{"formula": "Zr2GaC", "sg": "No. 194", "xc": "r²SCAN", "spin polarisation of the current, negative for the minority spin [%]": 0.00, "lowest plasma frequency of any direction [eV]": 1.93, "highest plasma frequency of any direction [eV]": 4.61, "resistivity times mean free path [10⁻¹⁶ Ω m²]": 19.1, "resistivity times mean free path, along the best axis [10⁻¹⁶ Ω m²]": 14.2, "resistivity times mean free path, along the worst axis [10⁻¹⁶ Ω m²]": 62.3}